When InNb$_{3}$O$_{9}$ (Pc) is calculated with r²SCAN+rVV10, the cell volume (Z = 4) is 667.7 Å³.

When SrCa$_{2}$Ag$_{2}$Sn$_{2}$ (R-3m) is calculated with DFT-r2SCAN, the unit-cell volume (hexagonal axes) is 600.2 Å³ and the number of formula units Z is 3.

When K$_{2}$PdTe$_{2}$ (Cmc2$_{1}$) is calculated with MACE-MPA-0 (machine-learned potential), the unit-cell volume is 696.3 Å³ and the number of atoms in the cell is 20.

We ran DFT-PBEsol on PdNi (R-3m) and found that its unit cell volume (hexagonal axes, Z = 3) is 76.21 Å³.

When Li2Sn3O7 (Pnma) is calculated with r²SCAN+rVV10, the volume of the conventional unit cell is 590.4 Å³ and the number of atoms in the cell is 48.

We ran DFT-HSE06 on BaSr$_{2}$CaMg$_{4}$Co$_{4}$Ga$_{8}$ (I4/mmm) and found that its volume of the conventional unit cell (40 atoms) is 820.2 Å³.

We ran Stillinger-Weber (force field) on Hg$_{7}$S$_{2}$Te$_{5}$ (Cm) and found that its volume of the conventional unit cell is 866.7 Å³ and its number of formula units Z is 2.

We ran PET-OMat-S (machine-learned potential) on MnAgTl$_{2}$Te$_{4}$ (I-42m) and found that its cell volume V (16 atoms) is 583.1 Å³.

When HfSc$_{3}$Ni$_{2}$ (Fmm2) is calculated with DFT-HSE06, the volume of the unit cell (Z = 4) is 453.7 Å³.

When MgFe$_{2}$Ge$_{2}$ (I4/mmm) is calculated with DFT-r2SCAN, the cell volume V is 154.3 Å³ and the number of atoms in the cell is 10.

When Ba2Nb5O9 (P4/mmm) is calculated with DFT-HSE06, the conventional cell volume (16 atoms) is 211.2 Å³ and the volume per atom is 13.20 Å³.

We ran DFT (LDA) on NaLi$_{2}$TeF (P4/mmm) and found that its volume of the unit cell is 79.21 Å³, its number of formula units Z is 1 and its volume per atom is 15.84 Å³.

We ran DFT-r2SCAN on Pt2Pd3Ge2Sn3 (P3m1) and found that its unit cell volume (10 atoms) is 201.3 Å³ and its volume per atom is 20.13 Å³.

We ran r²SCAN+rVV10 on CuCr(NH$_{3}$)$_{4}$O$_{4}$ (C2/c) and found that its volume of the conventional unit cell is 722.5 Å³, its number of formula units Z is 4 and its volume per atom is 8.210 Å³.

When AgCuSn (I4/mmm) is calculated with PET-MAD-S 1.6 (machine-learned potential), the cell volume (Z = 4) is 221.0 Å³ and the volume per atom is 18.42 Å³.

When copper indium selenide (P3m1) is calculated with N12, the volume of the unit cell (4 atoms) is 97.65 Å³.

When Ga$_{2}$PAs (Pmm2) is calculated with GFN1-xTB (tight binding), the cell volume V is 92.68 Å³ and the number of formula units Z is 1.

When Hg$_{3}$CdTe$_{4}$ (Pc) is calculated with PET-MAD-S 1.6+D3(BJ) (machine-learned potential), the cell volume V is 556.2 Å³, the number of atoms in the cell is 16 and the volume per atom is 34.76 Å³.

When Ag$_{2}$CdSnSSe$_{3}$ (Cm) is calculated with DFT-PBEsol, the unit cell volume is 420.7 Å³, the number of formula units Z is 2 and the volume per atom is 26.30 Å³.

When CsRbLi$_{2}$Zn$_{2}$O$_{4}$ (C222) is calculated with r²SCAN+D3(BJ)-ATM, the volume of the conventional unit cell (20 atoms) is 288.5 Å³ and the volume per atom is 14.42 Å³.

We ran r²SCAN+U on Na2VCl4 (Cmmm) and found that its cell volume is 334.6 Å³ and its number of atoms in the cell is 14.

We ran SevenNet-l3i5 (machine-learned potential) on Cu2PtAl3 (P4/mmm) and found that its unit cell volume is 82.46 Å³, its number of formula units Z is 1 and its volume per atom is 13.74 Å³.

When Ca2AsN3 (Cmc21) is calculated with DFT-r2SCAN, the volume of the conventional unit cell is 361.4 Å³ and the number of formula units Z is 4.

We ran DFT-r2SCAN on monoclinic BaIrO3 (C2/m) and found that its volume of the unit cell is 841.8 Å³ and its number of formula units Z is 12.